According to band alignment in G0W0 (on r2SCAN's bands), the CdSiAsP(1 1 0) surface (space group I2_12_12_1, orthorhombic) has a surface quasiparticle ionisation energy (IE) from G_0W_0 of 5.98 eV and an EA (G0W0, most stable surface) of 4.02 eV.